1. AlGaO3 (R3m): rSCAN conventional cell volume (hexagonal axes) 288.6 Å³, number of formula units Z 6
2. elpasolite Cs2NaYBr6 (Fm-3m): HSE06 cell volume V 1497 Å³, number of atoms in the cell 40
3. Al2O4Sr (C2): GGA-PBEsol conventional cell volume (Z = 4) 385.3 Å³, volume per atom 13.76 Å³
4. AlZr (P4/mmm): GGA-PBE volume of the conventional unit cell (2 atoms) 38.66 Å³
5. Nb3S2 (I4/mmm): r²SCAN conventional cell volume (10 atoms) 181.2 Å³, volume per atom 18.12 Å³
6. As2Cu2EuLi (P-3m1): r²SCAN unit cell volume 103.1 Å³, number of atoms in the cell 6
7. V6AlGa (Pm-3): MACE-MPA-0 (machine-learned potential) cell volume V 110.0 Å³, number of atoms in the cell 8
8. Hf4CoZn (P4/mmm): GGA-PBEsol unit-cell volume (Z = 1) 108.0 Å³, volume per atom 18.00 Å³